We ran PBEsol on pyrochlore-type In₂Si₂O₇ (under an applied pressure of 15 GPa) and found that its mean electron mass is 0.30 electron masses.
We ran r2SCANh on tetragonal Zr₃SiO₈ (I4̄2m, no. 121) (remark: without LO-TO splitting) and found that its top optical phonon is 859 cm⁻¹.
When ZrNiPdSi2 (I-4m2) is calculated with HSE06, the density of states within about 0.2 eV of the Fermi level is 0.390 states/eV per atom, the shear modulus (Hill average) is 73.33 GPa, the Young's modulus (Hill average) is 193.4 GPa, the elastic constant C11 is 239.7 GPa, the elastic constant C12 is 124.1 GPa and the elastic constant C13 is 149.9 GPa.
We ran r²SCAN on tetragonal Mg₁₄ScY (P4/mmm, no. 123) and found that its interband ε2 (0.5 eV) is 79, its interband ε2 (0.75 eV) is 82, its interband ε2 (1 eV) is 72, its interband ε2 (1.25 eV) is 40, its interband ε2 (1.5 eV) is 33 and its interband ε2 (2 eV) is 17.
We ran r²SCAN on rhombohedral Cr₈NiCu₃S₁₆ (R3m, no. 160) and found that its log moment slope with log volume is 0.64 and its hydrostatic bulk modulus is 95.7 GPa.
When trigonal Zr₅SSe₉ (P3m1, no. 156) is calculated with rVV10 (remark: doubtful: the gap is so narrow that the bands may be inverted), the hole mass (harmonic mean over directions) is 0.473 m_e.
When tetragonal Ga₃InPd₄Sr₂ (P4̄m2, no. 115) is calculated with r²SCAN, the absorption of a small sphere in water (400 to 700 nm) is 35 μm²/μm³ and the absorption of a small sphere in water (700 to 1350 nm) is 3.6 μm²/μm³.
We ran r2SCAN+U+rVV10 on monoclinic CrCl₃·6H₂O (C2/c, no. 15) and found that its mean spins with what they induce (Cr) is 3 μB.
When tetragonal Au₇Co (I4/mmm, no. 139) is calculated with HSE06, the density of states within about 0.4 eV of the Fermi level is 0.243 states/eV per atom and the largest spin moment on one atom is 2.095 μB.
We ran r²SCAN on cubic BiAu₂Ca (Fm3̄m, no. 225) and found that its unscreened plasma energy of free electrons is 6.29 eV, its lowest plasmon is 11.90 eV, its plasmonic quality −ε1/ε2 at 633 nm is 0.79, its sunlight absorbed by an opaque piece is 32 %, its daylight through a 10 nm film is 31 % and its mean interband ε2 from 800 to 2500 nm is 29.
We ran r2SCAN+rVV10 on YMo6Te8 (R-3) and found that its mean Bader basin volume (Y) is 17.1 Å³, its mean Bader basin volume (Mo) is 15.4 Å³ and its mean Bader basin volume (Te) is 32.1 Å³.
When Ta2Nb (I4/mmm) is calculated with r²SCAN, the mean Bader charge (Ta) is -0.05 e and the mean Bader charge (Nb) is 0.10 e.
When orthorhombic NbAlO₄ (Pnc2, no. 30) is calculated with r²SCAN, the hole Frohlich coupling is 3.66, the hole polaron binding is 329 meV and the mean longitudinal polar phonon is 85 meV.
We ran SG4 on Ta2VCN2 (Cm) and found that its theoretical band gap is 0.00 eV.
We ran r²SCAN on Mn (R3c) and found that its mean Bader charge (Mn) is 0.00 e.
When tetragonal AlZrSc₂N (P4/mmm, no. 123) is calculated with v2-sregTM, the theoretical band gap is 0.00 eV.